First-principles data

Mg2Pd8As [Immm]
functional: r2SCAN
Vzz at the Mg nucleus: -0.38 ×10²¹ V/m²
η of the EFG at Mg: 0.27
Mg NQCC (absolute value): 1.83 MHz
max. NQR freq. (Mg): 0.542 MHz
Vzz at the As nucleus: 10.9 ×10²¹ V/m²
η of the EFG at As: 0.53

Al4Sb3As [P-43m], (210) surface, ending in half a plane of SbAs over Al, from the bulk band edges
functional: HSE06
E_vac − E_VBM: 5.49 eV

calcium vanadium nickel arsenide CaVNiAs2 [I-4m2, #119]
functional: PBEsol+SOC
near-Fermi-level density of states (DOS, window half-width ≈ 0.2 eV): 0.545 states/eV per atom
maximum local spin moment: 1.008 Bohr magnetons
maximum magnitude of the site-projected orbital moment: 0.011 Bohr magnetons

barium magnesium nickel fluoride BaMgNiF7 [P21/c, #14]
functional: r2SCAN+U
magnetization: 0.093 T